CaFeO2 (P4/mmm), on the lattice of CaCuO2 by optB88-vdW+U → density of states within about 0.2 eV of the Fermi level 0.072 states/eV per atom, spin polarisation near the Fermi level 19.37 %, largest spin moment on one atom 3.696 μB
orthorhombic Fe2Pd3 (Cmcm) by r²SCAN → mean Bader basin volume (Fe) 10.9 Å³, mean Bader basin volume (Pd) 16.4 Å³